Calculated properties

[PBEsol] AuBaSi (P-6m2, no. 187): phonon-limited resistivity at 300 K along the best direction = 29.92 μΩ cm, ratio of the highest to the lowest resistivity by direction = 10.37, phonon-limited resistivity at 77 K by Ziman's formula = 7.93 μΩ cm, rise of the phonon-limited resistivity with temperature at 300 K = 0.35 % per K, Drude lifetime of the electrons at 300 K = 5.9 fs, plasma energy in PBEsol = 4.39 eV
[PBEsol] ScMgH4 (P4/mmm): phonon-limited resistivity at 300 K along the best direction = 11.23 μΩ cm, ratio of the highest to the lowest resistivity by direction = 1.89, resistivity at 300 K of a square wire 8 nm wide = 19.1 μΩ cm
[PBEsol] Pt2YNaAs2 (P6_3/mmc, no. 194): phonon-limited resistivity at 300 K along the best direction = 39.43 μΩ cm, ratio of the highest to the lowest resistivity by direction = 5.66, phonon-limited resistivity at 77 K by Ziman's formula = 11.78 μΩ cm, rise of the phonon-limited resistivity with temperature at 300 K = 0.34 % per K, Drude lifetime of the electrons at 300 K = 4.4 fs, plasma energy in PBEsol = 4.53 eV
[PBEsol] Ir4Na3Ge4 (I-43m, no. 217): phonon-limited resistivity at 300 K along the best direction = 92.57 μΩ cm, ratio of the highest to the lowest resistivity by direction = 1.00, phonon-limited resistivity at 77 K by Ziman's formula = 16.85 μΩ cm, rise of the phonon-limited resistivity with temperature at 300 K = 0.35 % per K, Drude lifetime of the electrons at 300 K = 8.5 fs, plasma energy in PBEsol = 2.49 eV
[PBEsol] YPt2 (Fd-3m): phonon-limited resistivity at 300 K along the best direction = 53.73 μΩ cm, ratio of the highest to the lowest resistivity by direction = 1.00, resistivity at 300 K of a square wire 8 nm wide = 71.0 μΩ cm
[PBEsol] LuRu (Pm-3m): phonon-limited resistivity at 300 K along the best direction = 8.66 μΩ cm, ratio of the highest to the lowest resistivity by direction = 1.00, phonon-limited resistivity at 77 K by Ziman's formula = 1.58 μΩ cm, rise of the phonon-limited resistivity with temperature at 300 K = 0.35 % per K, Drude lifetime of the electrons at 300 K = 10.7 fs, plasma energy in PBEsol = 7.25 eV
[r2SCAN] SnIn (Pmmm, no. 47): phonon-limited resistivity at 300 K along the best direction = 14.67 μΩ cm, ratio of the highest to the lowest resistivity by direction = 1.16, phonon-limited resistivity at 77 K by Ziman's formula in r2SCAN = 3.60 μΩ cm, rise of the phonon-limited resistivity with temperature at 300 K in r2SCAN = 0.34 % per K, Drude lifetime of the electrons at 300 K in r2SCAN = 3.7 fs, plasma energy in r2SCAN = 9.06 eV
[PBEsol] Y2SiBr (P6_3/mmc, no. 194): phonon-limited resistivity at 300 K along the best direction = 25.38 μΩ cm, ratio of the highest to the lowest resistivity by direction = 9.47, phonon-limited resistivity at 77 K by Ziman's formula = 6.37 μΩ cm, rise of the phonon-limited resistivity with temperature at 300 K = 0.36 % per K, Drude lifetime of the electrons at 300 K = 11.3 fs, plasma energy in PBEsol = 3.45 eV
[r2SCAN] TiAs (P6_3/mmc, no. 194): phonon-limited resistivity at 300 K along the best direction = 33.17 μΩ cm, ratio of the highest to the lowest resistivity by direction = 1.39, phonon-limited resistivity at 77 K by Ziman's formula in r2SCAN = 3.95 μΩ cm, rise of the phonon-limited resistivity with temperature at 300 K in r2SCAN = 0.39 % per K, Drude lifetime of the electrons at 300 K in r2SCAN = 20.1 fs, plasma energy in r2SCAN = 2.58 eV
[PBEsol] RuMgSc2 (P4/mmm, no. 123): phonon-limited resistivity at 300 K along the best direction = 9.72 μΩ cm, ratio of the highest to the lowest resistivity by direction = 2.46, phonon-limited resistivity at 77 K by Ziman's formula = 2.10 μΩ cm, rise of the phonon-limited resistivity with temperature at 300 K = 0.374 % per K, Drude lifetime of the electrons at 300 K = 25.0 fs, plasma energy in PBEsol = 3.49 eV
[r2SCAN] Rh2SbTe2 (P6_3/mmc, no. 194): phonon-limited resistivity at 300 K along the best direction = 27.99 μΩ cm, ratio of the highest to the lowest resistivity by direction = 2.47, phonon-limited resistivity at 77 K by Ziman's formula in r2SCAN = 6.93 μΩ cm, rise of the phonon-limited resistivity with temperature at 300 K in r2SCAN = 0.348 % per K, Drude lifetime of the electrons at 300 K in r2SCAN = 7.9 fs, plasma energy in r2SCAN = 4.21 eV
[r2SCAN] fcc ScH2: phonon-limited resistivity at 300 K along the best direction = 14.77 μΩ cm, ratio of the highest to the lowest resistivity by direction = 1.00, phonon-limited resistivity at 77 K by Ziman's formula in r2SCAN = 1.08 μΩ cm, rise of the phonon-limited resistivity with temperature at 300 K in r2SCAN = 0.44 % per K, Drude lifetime of the electrons at 300 K in r2SCAN = 14.2 fs, plasma energy in r2SCAN = 4.84 eV
[PBEsol] Al2Ga2NaK (P4mm, no. 99): phonon-limited resistivity at 300 K along the best direction = 32.41 μΩ cm, ratio of the highest to the lowest resistivity by direction = 5.03, phonon-limited resistivity at 77 K by Ziman's formula = 8.55 μΩ cm, rise of the phonon-limited resistivity with temperature at 300 K = 0.35 % per K, Drude lifetime of the electrons at 300 K = 6.0 fs, plasma energy in PBEsol = 4.29 eV
[PBEsol] Al3Pt2 (P-3m1, no. 164): phonon-limited resistivity at 300 K along the best direction = 5.23 μΩ cm, ratio of the highest to the lowest resistivity by direction = 1.77, phonon-limited resistivity at 77 K by Ziman's formula = 0.81 μΩ cm, rise of the phonon-limited resistivity with temperature at 300 K = 0.39 % per K, Drude lifetime of the electrons at 300 K = 27.1 fs, plasma energy in PBEsol = 5.44 eV
[PBEsol] HgNi3CsS2 (R-3m, no. 166): phonon-limited resistivity at 300 K along the best direction = 7.12 μΩ cm, ratio of the highest to the lowest resistivity by direction = 578.99, phonon-limited resistivity at 77 K by Ziman's formula = 1.73 μΩ cm, rise of the phonon-limited resistivity with temperature at 300 K = 0.37 % per K, Drude lifetime of the electrons at 300 K = 52.4 fs, plasma energy in PBEsol = 2.96 eV
[PBEsol] Sn3Ir2OsTh3 (P-62m, no. 189): phonon-limited resistivity at 300 K along the best direction = 35.36 μΩ cm, ratio of the highest to the lowest resistivity by direction = 2.17, phonon-limited resistivity at 77 K by Ziman's formula = 11.20 μΩ cm, rise of the phonon-limited resistivity with temperature at 300 K = 0.35 % per K, Drude lifetime of the electrons at 300 K = 11.9 fs, plasma energy in PBEsol = 2.73 eV
[r2SCAN] Sc2BiAs (R-3m): phonon-limited resistivity at 300 K along the best direction = 20.45 μΩ cm, ratio of the highest to the lowest resistivity by direction = 1.25, phonon-limited resistivity at 77 K by Ziman's formula in r2SCAN = 2.94 μΩ cm, rise of the phonon-limited resistivity with temperature at 300 K in r2SCAN = 0.37 % per K, Drude lifetime of the electrons at 300 K in r2SCAN = 28.3 fs, plasma energy in r2SCAN = 2.81 eV
[PBEsol] B20 NiSi: phonon-limited resistivity at 300 K along the best direction = 33.71 μΩ cm, ratio of the highest to the lowest resistivity by direction = 1.00, resistivity at 300 K of a square wire 8 nm wide = 59.7 μΩ cm
[PBEsol] RuBaBH (P4/nmm, no. 129): phonon-limited resistivity at 300 K along the best direction = 118.21 μΩ cm, ratio of the highest to the lowest resistivity by direction = 69.45, phonon-limited resistivity at 77 K by Ziman's formula = 30.41 μΩ cm, rise of the phonon-limited resistivity with temperature at 300 K = 0.37 % per K, Drude lifetime of the electrons at 300 K = 10.0 fs, plasma energy in PBEsol = 1.67 eV
[r2SCAN] Ni2SrGe (P6_3/mmc, no. 194): phonon-limited resistivity at 300 K along the best direction = 7.85 μΩ cm, ratio of the highest to the lowest resistivity by direction = 15.83, phonon-limited resistivity at 77 K by Ziman's formula in r2SCAN = 1.96 μΩ cm, rise of the phonon-limited resistivity with temperature at 300 K in r2SCAN = 0.36 % per K, Drude lifetime of the electrons at 300 K in r2SCAN = 14.8 fs, plasma energy in r2SCAN = 5.39 eV
[PBEsol] AuPt2Lu (P4/mmm, no. 123): phonon-limited resistivity at 300 K along the best direction = 10.24 μΩ cm, ratio of the highest to the lowest resistivity by direction = 1.63, phonon-limited resistivity at 77 K by Ziman's formula = 2.78 μΩ cm, rise of the phonon-limited resistivity with temperature at 300 K = 0.346 % per K, Drude lifetime of the electrons at 300 K = 56.5 fs, plasma energy in PBEsol = 2.51 eV
[PBEsol] Cu2YLiP2 (P-3m1, no. 164): phonon-limited resistivity at 300 K along the best direction = 24.79 μΩ cm, ratio of the highest to the lowest resistivity by direction = 1.19, phonon-limited resistivity at 77 K by Ziman's formula = 3.76 μΩ cm, rise of the phonon-limited resistivity with temperature at 300 K = 0.379 % per K, Drude lifetime of the electrons at 300 K = 32.9 fs, plasma energy in PBEsol = 2.31 eV
[PBEsol] HgPt5As (P4/mmm, no. 123): phonon-limited resistivity at 300 K along the best direction = 14.70 μΩ cm, ratio of the highest to the lowest resistivity by direction = 1.08, phonon-limited resistivity at 77 K by Ziman's formula = 3.13 μΩ cm, rise of the phonon-limited resistivity with temperature at 300 K = 0.35 % per K, Drude lifetime of the electrons at 300 K = 15.6 fs, plasma energy in PBEsol = 4.56 eV
[PBEsol] In4RhMgLa (P4/mmm, no. 123): phonon-limited resistivity at 300 K along the best direction = 13.95 μΩ cm, ratio of the highest to the lowest resistivity by direction = 1.44, phonon-limited resistivity at 77 K by Ziman's formula = 3.02 μΩ cm, rise of the phonon-limited resistivity with temperature at 300 K = 0.35 % per K, Drude lifetime of the electrons at 300 K = 15.2 fs, plasma energy in PBEsol = 4.56 eV
[PBEsol] Sn2AgLi2 (I4_1/amd, no. 141): phonon-limited resistivity at 300 K along the best direction = 14.86 μΩ cm, ratio of the highest to the lowest resistivity by direction = 1.47, phonon-limited resistivity at 77 K by Ziman's formula = 2.86 μΩ cm, rise of the phonon-limited resistivity with temperature at 300 K = 0.36 % per K, Drude lifetime of the electrons at 300 K = 14.5 fs, plasma energy in PBEsol = 4.50 eV
[PBEsol] Ca2Pd3Si (R-3m): phonon-limited resistivity at 300 K along the best direction = 7.78 μΩ cm, ratio of the highest to the lowest resistivity by direction = 2.29, phonon-limited resistivity at 77 K by Ziman's formula = 1.79 μΩ cm, rise of the phonon-limited resistivity with temperature at 300 K = 0.37 % per K, Drude lifetime of the electrons at 300 K = 23.5 fs, plasma energy in PBEsol = 4.09 eV
[PBEsol] Na2Au (I4/mcm): phonon-limited resistivity at 300 K along the best direction = 2.00 μΩ cm, ratio of the highest to the lowest resistivity by direction = 5.14, phonon-limited resistivity at 77 K by Ziman's formula = 0.90 μΩ cm, rise of the phonon-limited resistivity with temperature at 300 K = 0.345 % per K, Drude lifetime of the electrons at 300 K = 33.1 fs, plasma energy in PBEsol = 5.85 eV
[PBEsol] Ni2SrSi (P6_3/mmc, no. 194): phonon-limited resistivity at 300 K along the best direction = 8.43 μΩ cm, ratio of the highest to the lowest resistivity by direction = 14.65, phonon-limited resistivity at 77 K by Ziman's formula = 1.77 μΩ cm, rise of the phonon-limited resistivity with temperature at 300 K = 0.37 % per K, Drude lifetime of the electrons at 300 K = 13.3 fs, plasma energy in PBEsol = 5.49 eV
[PBEsol] ThPo (Pm-3m, no. 221): phonon-limited resistivity at 300 K along the best direction = 8.74 μΩ cm, ratio of the highest to the lowest resistivity by direction = 1.00
[PBEsol] TaC (P6_3/mmc, no. 194): phonon-limited resistivity at 300 K along the best direction = 12.16 μΩ cm, ratio of the highest to the lowest resistivity by direction = 3.20, resistivity at 300 K of a square wire 8 nm wide = 17.2 μΩ cm
[PBEsol] NbYGeH (I4/mmm, no. 139): phonon-limited resistivity at 300 K along the best direction = 13.61 μΩ cm, ratio of the highest to the lowest resistivity by direction = 4.62, phonon-limited resistivity at 77 K by Ziman's formula = 2.41 μΩ cm, rise of the phonon-limited resistivity with temperature at 300 K = 0.38 % per K, Drude lifetime of the electrons at 300 K = 14.6 fs, plasma energy in PBEsol = 4.27 eV
[r2SCAN] ZrSb (P63/mmc): phonon-limited resistivity at 300 K along the best direction = 23.30 μΩ cm, ratio of the highest to the lowest resistivity by direction = 3.09, phonon-limited resistivity at 77 K by Ziman's formula in r2SCAN = 7.85 μΩ cm, rise of the phonon-limited resistivity with temperature at 300 K in r2SCAN = 0.35 % per K, Drude lifetime of the electrons at 300 K in r2SCAN = 10.6 fs, plasma energy in r2SCAN = 3.29 eV